Simulation summary

Task: estimate the DFT-r2SCAN result for orthorhombic CaNi2O4 (space group Pbcm, No. 57).
Answer: unit cell volume (Z = 4) 280.0 Å³

Task: estimate the MACE-MPA-0 (machine-learned potential) result for orthorhombic MoGeSi (space group Pmn2_1, No. 31).
Answer: unit cell volume (12 atoms) 181.4 Å³

Q: What does DFT-PBEsol give for monoclinic Hf3ZrSi4C8 (space group Cm, No. 8)?
A: The unit cell volume is 403.7 Å³ and the number of atoms in the cell is 32.

Q: What does SevenNet-0+D3(BJ) (machine-learned potential) give for In2GaAsSb2 (space group P3m1)?
A: The unit cell volume (Z = 2) is 368.0 Å³ and the volume per atom is 30.66 Å³.

Task: estimate the DFT-r2SCAN result for orthorhombic InGa6As5Sb2 (space group Imm2, No. 44).
Answer: unit cell volume (28 atoms) 706.1 Å³

Q: What does DFT-r2SCAN give for monoclinic magnesium chromate (space group C2/m, No. 12)?
A: The unit cell volume is 589.9 Å³ and the number of atoms in the cell is 48.

Task: estimate the DFT (LDA) result for AlSb (space group P42/mnm).
Answer: unit cell volume (Z = 4) 242.3 Å³

Task: estimate the r2SCAN+rVV10 result for orthorhombic Ba2BiInS5 (space group Cmc2_1, No. 36).
Answer: unit cell volume (36 atoms) 978.1 Å³ and volume per atom 27.17 Å³